DFT results

formula, space group, theory, result
cubic perovskite CsCaCl3, Pm-3m, DFT (r2SCAN), cell volume V 158.1 Å³; number of atoms in the cell 5
ordered In0.75Ga0.25Sb, "P-4m2, No. 115", DFT-PBEsol, cell volume V (8 atoms) 264.5 Å³; volume per atom 33.06 Å³
MoSc3, "Immm, No. 71", DFT (r2SCAN), cell volume V (Z = 2) 166.7 Å³
Li2NaO12Si4V, "P-1, No. 2", DFT (r2SCAN), cell volume V (Z = 2) 444.8 Å³; volume per atom 11.12 Å³